Simulation summary

At the r²SCAN level, ordered InBr0.6I0.4 (space group C2/m) shows a conventional cell volume of 774.5 Å³ and a number of atoms in the cell of 20. According to revPBE+D3(BJ), C2GeSi (space group P-6m2) has a conventional cell volume of 55.99 Å³ and a number of formula units Z of 1. At the MACE-MPA-0 (machine-learned potential) level, CrHfN4Zr2 (space group P4mm) (remark: not the ground state) shows a conventional cell volume (Z = 1) of 91.29 Å³. According to r²SCAN, CdPd (space group P-6m2) has a conventional cell volume (Z = 1) of 34.52 Å³ and a volume per atom of 17.26 Å³. At the r²SCAN level, CuMn2F6 (space group P21/c) shows a conventional cell volume of 221.9 Å³ and a number of atoms in the cell of 18. According to PBEsol, B2 CuPd (space group Pm-3m) has a conventional cell volume (Z = 1) of 26.01 Å³ and a volume per atom of 13.01 Å³. According to revPBE, chromatite (CaCrO4) has a conventional cell volume (24 atoms) of 353.4 Å³. At the PBE level, MgO6Ti2Zn (space group R3) shows a conventional cell volume (hexagonal axes) of 317.8 Å³ and a number of formula units Z of 3. At the r2SCAN+rVV10 level, As2PtSr4 (space group I-42d) shows a conventional cell volume (28 atoms) of 813.7 Å³. According to PBE, In4P2BiSb (space group Pmm2) has a conventional cell volume of 255.4 Å³, a number of formula units Z of 1 and a volume per atom of 31.93 Å³. At the PBEsol level, Ag2H3Rb (space group Immm) shows a conventional cell volume of 172.7 Å³ and a number of atoms in the cell of 12. According to r²SCAN, LaNiSn (space group Pnma) has a conventional cell volume of 269.0 Å³ and a number of atoms in the cell of 12. According to PET-MAD-S 1.6 (machine-learned potential), Pb3ZnS2Se2 (space group R3m) has a conventional cell volume (hexagonal axes, Z = 3) of 616.8 Å³. At the r2SCAN+rVV10 level, Cd4P2Cl3 (space group Pa-3) shows a conventional cell volume (72 atoms) of 1782 Å³. At the r²SCAN level, Sc8Te (space group P-62m) shows a conventional cell volume (Z = 1) of 220.0 Å³. At the optB88-vdW level, C7GeSn6 (space group R3m) shows a conventional cell volume (hexagonal axes) of 708.7 Å³ and a number of atoms in the cell of 42. At the PBEsol level, CdTe4Zn3 (space group R3m) shows a conventional cell volume (hexagonal axes) of 705.8 Å³ and a number of formula units Z of 3. At the r2SCAN+D3(BJ) level, rutile O2Ti shows a conventional cell volume (Z = 2) of 61.92 Å³ and a volume per atom of 10.32 Å³. At the r²SCAN level, GeLa2Ni3 (space group P-6m2) shows a conventional cell volume of 120.5 Å³, a number of formula units Z of 1 and a volume per atom of 20.08 Å³. At the r²SCAN level, In11Sc9Zr4 (space group Cmmm) shows a conventional cell volume (Z = 2) of 1076 Å³. According to r²SCAN, Al8CrO48W11 (space group P2) has a conventional cell volume (68 atoms) of 1038 Å³. At the MACE-MPA-0 (machine-learned potential) level, AgCu3Pd (space group C2/c) shows a conventional cell volume of 279.0 Å³, a number of atoms in the cell of 20 and a volume per atom of 13.95 Å³. According to r²SCAN, As4Li4Mn4Ni (space group P4mm) has a conventional cell volume of 218.0 Å³ and a number of atoms in the cell of 13. According to PBEsol, Al3GaNbZr (space group R3m) has a conventional cell volume (hexagonal axes) of 291.7 Å³ and a number of atoms in the cell of 18.